{"formula": "BaO12W4", "sg": "Im-3m, cubic", "xc": "r2SCAN, harmonic, at constant volume", "constant-volume heat capacity at 298 K (r2SCAN, harmonic approximation) [J/(mol K)]": 320}
{"formula": "Al7NiTi4(001) slab", "sg": "Immm, orthorhombic", "case": "6.0 Å slab", "xc": "PBEsol+DMFT", "Sommerfeld coefficient [mJ/(mol K²)]": 48.22}